Within r2SCAN meta-GGA, Sn2Cu2Ca(100) surface (C2/m) (Ca-terminated, with Sn beneath and, on the other side, Sn-terminated, with Cu beneath) is found to have a γ_avg of 0.80 J m⁻² and an azimuthally averaged mean surface stress (tensile > 0) of -0.7 N/m.

Within r2SCAN meta-GGA, Al2BeSiN4(110) surface (I-42m) (BeSiN2-terminated, with Al2N2 beneath and, on the other side, Al2N2-terminated, with BeSiN2 beneath) is found to have a γ_avg of 2.55 J m⁻², a position of filled surface states above the valence band edge of 0.65 eV, a depth of empty surface states below the conduction band minimum of 0.24 eV and an azimuthally averaged mean surface stress (tensile > 0) of -0.6 N/m.